At the r2SCAN level, SrLaNi3As3O (P4/nmm) shows a conventional cell volume of 321.8 Å³ and a number of formula units Z of 2.

According to PET-OMAD-S (machine-learned potential), Ta₃Nb₃W (Cm, monoclinic) has a conventional cell volume (14 atoms) of 242.4 Å³ and a volume per atom of 17.31 Å³.

According to r2SCAN, TaHfC (P1̄, triclinic) has a conventional cell volume of 89.63 Å³ and a number of formula units Z of 2.

At the r2SCAN+rVV10 level, Sr3LaBi3 (P213) shows a conventional cell volume of 1012 Å³, a number of formula units Z of 4 and a volume per atom of 36.14 Å³.